## orthorhombic PbIBr (space group Pnma)
r2SCAN+rVV10 results
constant-volume heat capacity at 50 K: 51.3 J/(mol K)
constant-volume heat capacity at 100 K: 67.2 J/(mol K)
constant-volume heat capacity at 200 K: 72.9 J/(mol K)
constant-volume heat capacity at 298 K: 73.8 J/(mol K)
constant-volume heat capacity at 600 K: 74.7 J/(mol K)
constant-volume heat capacity at 1000 K: 74.7 J/(mol K)

## orthorhombic NiCoMo (space group Imm2)
DFT-r2SCAN results
convex hull distance ΔE<sub>hull</sub>: 105 meV atom⁻¹
energy of cohesion: 4.92 eV atom⁻¹
density of states at the Fermi energy: 0.69 per eV per atom
unenhanced Sommerfeld coefficient γ: 4.89 mJ/(mol K²)
calculated density: 9.75 g/cm³

## tetragonal ordered W<sub>0.75</sub>Mo<sub>0.25</sub>Si<sub>2</sub> (space group P4/mmm)
PBEsol+DMFT results
Sommerfeld coefficient γ: 0.462 mJ/(mol K²)

## Sr2LaRh4Sb3 (space group P-4m2)
DFT-r2SCAN results
convex hull distance ΔE<sub>hull</sub>: 36 meV atom⁻¹
energy of cohesion: 4.53 eV atom⁻¹
density of states at the Fermi energy: 0.48 per eV per atom
unenhanced Sommerfeld coefficient γ: 11.2 mJ/(mol K²)
calculated density: 7.79 g/cm³
DFT+SOC formation energy: -0.836 eV atom⁻¹

## rhombohedral AlBiSe<sub>2</sub> (space group R-3m)
r2SCAN+rVV10 results
convex hull distance ΔE<sub>hull</sub>: 71 meV atom⁻¹
energy of cohesion: 3.60 eV atom⁻¹
density of states at the Fermi energy: 0.12 per eV per atom
unenhanced Sommerfeld coefficient γ: 1.16 mJ/(mol K²)
calculated density: 6.59 g/cm³
DFT+SOC formation energy: -0.663 eV atom⁻¹

## tetragonal AuV (space group P4/nmm)
PBEsol+DMFT results
Sommerfeld coefficient γ: 16.462 mJ/(mol K²)

## Ag3VSe4 (space group P-43m), element: Ag
r2SCAN+rVV10, harmonic, at constant volume results
constant-volume heat capacity at 298 K (r2SCAN, harmonic approximation): 188.8 J/(mol K)

## Cu2ZrSi (space group Cmcm)
DFT-r2SCAN results
convex hull distance ΔE<sub>hull</sub>: 81 meV atom⁻¹
energy of cohesion: 4.99 eV atom⁻¹
density of states at the Fermi energy: 0.33 per eV per atom
unenhanced Sommerfeld coefficient γ: 3.12 mJ/(mol K²)
calculated density: 7.05 g/cm³

## monoclinic GeSiN<sub>2</sub>O (space group Cc)
DFT-PBEsol results
min. optical phonon freq. at Γ (imag. as negative): 164.1 cm^-1
average linear thermal expansion coefficient at 300 K: 2.572 ×10⁻⁶ K⁻¹
Grüneisen γ(300 K): 0.370
heat capacity at 300 K under constant pressure: 77.30 J/(mol K)
S at 298.15 K: 67.15 J/(mol K)

## Zr4MnZn3 (space group P4/mmm)
DFT-r2SCAN results
convex hull distance ΔE<sub>hull</sub>: 39 meV atom⁻¹
energy of cohesion: 4.04 eV atom⁻¹
density of states at the Fermi energy: 0.55 per eV per atom
unenhanced Sommerfeld coefficient γ: 10.32 mJ/(mol K²)
calculated density: 6.91 g/cm³

## Ag5Zn8 with Al on 2 of 16 Zn sites
DFT-r2SCAN results
ΔV/V on formation from the elements: -0.815 %
heat of formation: -0.0260 eV/atom
energy relative to competing phases: 0.0074 eV/atom

## amorphous Si–Te (26 at.% Si and 74 at.% Te)
r2SCAN+rVV10 results
remark: a learned potential made the glass
vibrational entropy S<sub>vib</sub> at 300 K: 5.26 k_B per atom
E<sub>ZPE</sub>: 27.6 meV atom⁻¹